First-principles data

We ran HSE on Cd2Ga2Se5 (R3m) and found that its calculated VBM–CBM gap is 0.00 eV.
We ran HSE on CaCO₃·H₂O (P3₁) and found that its calculated Eg^dir is 7.46 eV and its calculated energy gap including spin-orbit interaction is 7.42 eV.
We ran GGA-PBEsol on RhPt₃Sb₈ (R3̄) and found that its shear modulus (VRH average) is 50.43 GPa, its VRH-averaged elastic modulus E is 133.0 GPa, its C11 is 187.3 GPa, its C12 is 83.36 GPa, its C13 is 97.53 GPa and its C33 is 168.7 GPa.
We ran a fit to the RPA's screening (on r2SCAN's bands) on B₂AsP (P4̄m2) and found that its inverse screening length is 1.38 Å⁻¹.
We ran HSE on a thin (110)-oriented layer of InGaBi₂ (~13 Å thick, indexed on the ordered crystal's axes, outermost Bi replaced by Sb) (remark: doubtful) and found that its density of electronic states g(E) within roughly 0.2 eV on either side of the Fermi level is 0.339 states/eV per atom.
When LaMg6In2 (P4/mmm) is calculated with r²SCAN, the modulus of rigidity is 26.9 GPa, the Young's modulus (Y) is 67.4 GPa, the Poisson ratio is 0.25, the calculated density is 3.80 g cm⁻³, the hydrostatic bulk modulus is 45.4 GPa and the elastic anisotropy (universal index) is 0.92.
When a zirconium self-interstitial in Zr₃O₃N₂ (Cmcm) is calculated with r2SCAN with HSE06 band edges (remark: further charges may be stable), the ZPL for capture of a valence-band hole (initial charge state +3) is 2.54 eV, the structural relaxation energy after a defect of charge +3 captures a hole is 0.71 eV, the ⟨ħω⟩ (h⁺ capture, initial q = +3) is 62 meV, the lower limit of the Huang-Rhys parameter for hole capture at q = +3 is 11.5 and the emission maximum assuming radiative hole capture by a center of charge +3 is 1.83 eV.
We ran r²SCAN on Na2NpN3 (C2/m) and found that its n(Np 6d) per atom summed over filled states is 2.1, its Np 6d-band center vs. VBM (occupied states) is -3.27 eV, its n(Np 5f) per atom summed over filled states is 3.8, its Np 5f-band center vs. VBM (occupied states) is -1.69 eV, its n(N 2p) per atom summed over filled states is 3.8 and its N 2p-band center vs. VBM (occupied states) is -2.22 eV.
When IrCoNi₄Al₆ (I4mm) is calculated with GGA-PBEsol (remark: without LO-TO splitting), the highest phonon wavenumber at q = 0 (without LO–TO splitting) is 377 cm⁻¹.
When a neutral palladium vacancy defect in Ba₄PdZn₃ (Pmm2) (32-atom cell, μi = μi(pure element)) is calculated with r2SCAN+SOC (remark: doubtful: it includes the strain energy of another functional's geometry), the E_f is 1.60 eV.
We ran vdW-DF-cx on Sc₃HfZr₂Ni₆ (C2/m) and found that its calculated VBM–CBM gap is 0.00 eV.
When a neutral nitrogen vacancy defect in Ti₃ZnCN (P3̄m1) (cell size N_atoms = 48) is calculated with GGA-PBEsol, the density of electronic states g(E) within roughly 0.4 eV on either side of the Fermi level is 0.522 states/eV per atom.
When Ti-terminated orthorhombic perovskite-type CaTiO₃(010) with an Ag(111) overlayer is calculated with r2SCAN+rVV10 (remark: this method failed a lab check: a work of adhesion's change between two substrates), the separation work is 0.85 J m-2, the min(W_sep, 2γ_metal) is 0.85 J m-2 and the equilibrium contact angle is 108 °.
We ran HSE on Tl₂CuHgBr₆ (C2/m) and found that its largest sphere-integrated Cu moment magnitude is 0.54 Bohr magnetons.
When Ti₂GeSi₃(130) (C222₁) (top layer Ti₂GeSi₃, then Ti₂GeSi₃) is calculated with r²SCAN, the tensile surface stress τ averaged over in-plane directions is 1.2 N/m.
We ran r2SCAN+rVV10 on a-In₂O₃ (remark: a learned potential made the glass; this method failed its lab check; its conductivities tend to be low) and found that its κAF at 600 K is 0.899 W/m-K.
We ran r2SCAN+U on vanadium(III) phosphate (Pnma) and found that its average Bader volume of V is 8.3 Å³, its average Bader volume of P is 2.7 Å³ and its average Bader volume of O is 13.7 Å³.
When ZrTa₂ (Fd3̄m) is calculated with r²SCAN, the real part of the dielectric function at 633 nm is 5.9 and the imaginary part of the dielectric function at 633 nm is 25.
We ran r²SCAN on ThFe₂Ga₂C (P4/mmm) (remark: the magnetic order is undecided) and found that its maximum local moment m_max is 2.13 Bohr magnetons, its magnetization is 0.54 T, its Fermi-level spin polarization magnitude is 13 % and its energy of the lowest non-ferromagnetic order relative to the ferromagnetic state is 2 meV per magnetic atom.
We ran r²SCAN on Nd₂Fe₁₅Co₂ (R3̄m) and found that its avg. Bader charge (Nd) is 1.45 e, its avg. Bader charge (Fe) is -0.17 e and its avg. Bader charge (Co) is -0.14 e.
We ran r²SCAN on Fe2TiIn (P4/mmm) and found that its ħω_p (intraband, unscreened) is 4.64 eV, its minimum unscreened ħω_p over polarizations is 4.08 eV, its energy of the lowest-lying plasmon is 14.62 eV, its plasmonic quality factor −ε1/ε2 at 633 nm is 0.27, its solar absorptivity of the opaque material is 41 % and its visible light transmittance of a 10 nm film is 31 %.
We ran r2SCAN+rVV10 on Rb₃Ba₂UTe₆ (C2/m) and found that its calculated VBM–CBM gap is 0.96 eV.
We ran r²SCAN on NbRh₃Zn₂ (Cmmm) and found that its worst-axis resistivity scaling figure of merit ρ0 × λ is 46.9 ×10⁻¹⁶ Ω m².
When Y on Cd's site in CdTe (P6422) (in the growth that favours it most) is calculated with r2SCAN+rVV10 with HSE06 band edges, the formation energy for EF in the middle of the band gap is 0.49 eV.
We ran r2SCAN + SOC on C₈H₈O₃ (P1̄) and found that its magnitude of the valence-band spin splitting is 0.00 meV, its k-linear spin-splitting coefficient of the valence band is 0.00 eV Å, its CB spin splitting is 0.00 meV and its k-linear conduction-band spin-splitting coefficient is 0.00 eV Å.
When Al₀.₈₇₅In₀.₁₂₅P/Al₀.₇₅In₀.₂₅P, strained to GaP (110) is calculated with HSE06 + SOC, the conduction band discontinuity ΔEc (positive if higher in Al0.75In0.25P) is -0.025 eV, the valence band discontinuity ΔEv (positive if higher in Al0.875In0.125P) is -0.143 eV, the calculated energy gap of Al0.875In0.125P is 2.013 eV and the calculated energy gap of Al0.75In0.25P is 1.845 eV.
We ran r²SCAN on Nb₈Ni₂PdSb₄ (I4̄2m) and found that its DOS at the Fermi level (SOC included) is 0.69 per eV per atom.
Experiment gives N2 (solid) at ambient pressure a refractive index of 1.22 (at 488 nm, 60 K). When nitrogen (C2/c) (at 4 gigapascals) is calculated with HSE06+BSE, the electron–hole binding energy of the lowest direct excitonic state is 4.897 eV, the lowest bright exciton energy is 7.462 eV and the RI at 589 nm (incl. excitons) is 1.519.
When lithium niobate-type LiTaO₃(112̄0) with a Pt₃Sn(111) overlayer is calculated with r2SCAN+rVV10, the interface spacing is 1.98 angstrom.
When Ni₄Pd₅Cu (P4/mmm) (double counting: fixed, bands: pbesol, kelvin: 600) is calculated with PBEsol+DMFT at 600 K with a fixed double counting, the proportion of states on the magnetic ions at the poorer edge of the DMFT band gap, defined as 0 if the gap is absent or set by a broad band is 0.00 %.
We ran r²SCAN on Hf₂Pt₉Au (P4/mmm) and found that its minimum hafnium–platinum bond distance d_min is 2.76 angstrom, its shortest Pt–Pt bond length is 2.81 angstrom and its minimum platinum–gold bond distance d_min is 2.82 angstrom.
We ran r²SCAN on Ca₂AlF₈ (C2/m) and found that its Al quadrupolar coupling magnitude is 5.98 MHz and its position of the highest-frequency peak in the aluminum NQR spectrum is 1.79 MHz.